First-principles data

[harmonic phonons (r2SCAN+U, with PBEsol+U's Born charges)] MnCr₂O₈ in Pnnm: r2SCAN+U top-to-bottom frequency ratio of the first phonon gap (1 if gapless) = 1.47, zero-point vibrational energy (ZPVE) calculated with r2SCAN+U = 81.9 meV/atom, r2SCAN+U vibrational entropy S_vib at 298 K = 192 J/(mol K), CV at 298 K (harmonic, r²SCAN+U) = 190 J/(mol K)
[r2SCAN+U, harmonic] AlWO₄ in C2/m: r2SCAN+U top-to-bottom frequency ratio of the first phonon gap (1 if gapless) = 1, zero-point vibrational energy (ZPVE) calculated with r2SCAN+U = 82.8 meV/atom, r2SCAN+U vibrational entropy S_vib at 298 K = 83.4 J/(mol K)
[harmonic phonons (r2SCAN+U, with PBEsol+U's Born charges)] GdVO₄ in I4₁/amd: r2SCAN+U top-to-bottom frequency ratio of the first phonon gap (1 if gapless) = 1.51, zero-point vibrational energy (ZPVE) calculated with r2SCAN+U = 70.4 meV/atom, r2SCAN+U vibrational entropy S_vib at 298 K = 123.6 J/(mol K), CV at 298 K (harmonic, r²SCAN+U) = 111.6 J/(mol K) [experiment: GdVO4 (zircon type, I41/amd): heat capacity = 136.27 J/(mol K) (single crystal, 330 K, Nd-doped)]
[harmonic phonons (r2SCAN+U, with PBEsol+U's Born charges)] β-Fe₂Mo₃O₁₂: r2SCAN+U top-to-bottom frequency ratio of the first phonon gap (1 if gapless) = 1.86, zero-point vibrational energy (ZPVE) calculated with r2SCAN+U = 71.5 meV/atom, r2SCAN+U vibrational entropy S_vib at 298 K = 366 J/(mol K), CV at 298 K (harmonic, r²SCAN+U) = 314 J/(mol K)
[r2SCAN+U, harmonic] tetragonal CuCr₂O₄ in I4₁/amd: r2SCAN+U top-to-bottom frequency ratio of the first phonon gap (1 if gapless) = 1, zero-point vibrational energy (ZPVE) calculated with r2SCAN+U = 72.9 meV/atom, r2SCAN+U vibrational entropy S_vib at 298 K = 114.8 J/(mol K) [experiment: standard entropy = 129.8 J/(mol K) (298 K)]
[harmonic phonons (r2SCAN+U, with PBEsol+U's Born charges)] trirutile-type NiTa₂O₆: r2SCAN+U top-to-bottom frequency ratio of the first phonon gap (1 if gapless) = 1, zero-point vibrational energy (ZPVE) calculated with r2SCAN+U = 68.3 meV/atom, r2SCAN+U vibrational entropy S_vib at 298 K = 174.6 J/(mol K), CV at 298 K (harmonic, r²SCAN+U) = 169.2 J/(mol K)
[harmonic phonons (r2SCAN+U, with PBEsol+U's Born charges)] Ag₂Zn₂Fe(PO₄)₃ in Cc, element: Ag: r2SCAN+U top-to-bottom frequency ratio of the first phonon gap (1 if gapless) = 1.03, zero-point vibrational energy (ZPVE) calculated with r2SCAN+U = 80.4 meV/atom, r2SCAN+U vibrational entropy S_vib at 298 K = 400 J/(mol K), CV at 298 K (harmonic, r²SCAN+U) = 348 J/(mol K), average vibrational frequency of Ag atoms (r2SCAN+U) = 79 cm⁻¹, average Ag force constant from r2SCAN with a Hubbard U correction = 55 N/m
[harmonic phonons (r2SCAN+U, with PBEsol+U's Born charges)] Cs₂NiO₂ in I4/mmm: r2SCAN+U top-to-bottom frequency ratio of the first phonon gap (1 if gapless) = 1.1, zero-point vibrational energy (ZPVE) calculated with r2SCAN+U = 36.1 meV/atom, r2SCAN+U vibrational entropy S_vib at 298 K = 203.5 J/(mol K), CV at 298 K (harmonic, r²SCAN+U) = 111.0 J/(mol K)
[harmonic phonons (r2SCAN+U, with PBEsol+U's Born charges)] Lu₄HfMo₃O₁₄ in R-3: r2SCAN+U top-to-bottom frequency ratio of the first phonon gap (1 if gapless) = 1.05, zero-point vibrational energy (ZPVE) calculated with r2SCAN+U = 61.2 meV/atom, r2SCAN+U vibrational entropy S_vib at 298 K = 506 J/(mol K), CV at 298 K (harmonic, r²SCAN+U) = 431 J/(mol K)
[harmonic phonons (r2SCAN+U, with PBEsol+U's Born charges)] La₂MnO₄ in P4₂/ncm, element: O: r2SCAN+U top-to-bottom frequency ratio of the first phonon gap (1 if gapless) = 1, zero-point vibrational energy (ZPVE) calculated with r2SCAN+U = 46.2 meV/atom, r2SCAN+U vibrational entropy S_vib at 298 K = 192.5 J/(mol K), CV at 298 K (harmonic, r²SCAN+U) = 151.2 J/(mol K), average phonon frequency of O (r2SCAN+U) = 320 cm⁻¹, average O force constant from r2SCAN with a Hubbard U correction = 118 N/m
[harmonic phonons (r2SCAN+U, with PBEsol+U's Born charges)] NiGe₂F₆ in Pa-3: r2SCAN+U top-to-bottom frequency ratio of the first phonon gap (1 if gapless) = 1.05, zero-point vibrational energy (ZPVE) calculated with r2SCAN+U = 47.3 meV/atom, r2SCAN+U vibrational entropy S_vib at 298 K = 250.2 J/(mol K), CV at 298 K (harmonic, r²SCAN+U) = 192.6 J/(mol K)
[harmonic phonons (r2SCAN+U, with PBEsol+U's Born charges)] Y₃Cu₈MgO₁₆ in P1, element: Mg: r2SCAN+U top-to-bottom frequency ratio of the first phonon gap (1 if gapless) = 1, zero-point vibrational energy (ZPVE) calculated with r2SCAN+U = 66.5 meV/atom, r2SCAN+U vibrational entropy S_vib at 298 K = 515 J/(mol K), CV at 298 K (harmonic, r²SCAN+U) = 535 J/(mol K), average vibrational frequency of Mg atoms (r2SCAN+U) = 204 cm⁻¹, average Mg force constant from r2SCAN with a Hubbard U correction = 65 N/m
[harmonic phonons (r2SCAN+U, with PBEsol+U's Born charges)] AgSnF₆ in P-1: r2SCAN+U top-to-bottom frequency ratio of the first phonon gap (1 if gapless) = 1.06, zero-point vibrational energy (ZPVE) calculated with r2SCAN+U = 48.7 meV/atom, r2SCAN+U vibrational entropy S_vib at 298 K = 221.6 J/(mol K), CV at 298 K (harmonic, r²SCAN+U) = 169.6 J/(mol K)
[r2SCAN+U, harmonic] La₃TmCu₂₈O₄₈ in Fm-3, element: Tm: r2SCAN+U top-to-bottom frequency ratio of the first phonon gap (1 if gapless) = 1.02, zero-point vibrational energy (ZPVE) calculated with r2SCAN+U = 68.2 meV/atom, r2SCAN+U vibrational entropy S_vib at 298 K = 1384 J/(mol K), average vibrational frequency of Tm atoms (r2SCAN+U) = 93 cm⁻¹, average Tm force constant from r2SCAN with a Hubbard U correction = 98 N/m, one-dimensional root-mean-square displacement of thulium at 0 K from r2SCAN+U = 0.0339 angstrom
[harmonic phonons (r2SCAN+U+rVV10, with PBEsol+U's Born charges)] Ni(NO₃)₂·2H₂O in P2₁/c: r2SCAN+U top-to-bottom frequency ratio of the first phonon gap (1 if gapless) = 1.04, zero-point vibrational energy (ZPVE) calculated with r2SCAN+U = 157.9 meV/atom, r2SCAN+U vibrational entropy S_vib at 298 K = 222 J/(mol K), CV at 298 K (harmonic, r²SCAN+U) = 207 J/(mol K)
[r2SCAN+U, harmonic] Ba₂CoSbO₆ in P-6m2: r2SCAN+U top-to-bottom frequency ratio of the first phonon gap (1 if gapless) = 1.03, zero-point vibrational energy (ZPVE) calculated with r2SCAN+U = 60.3 meV/atom, r2SCAN+U vibrational entropy S_vib at 298 K = 224 J/(mol K)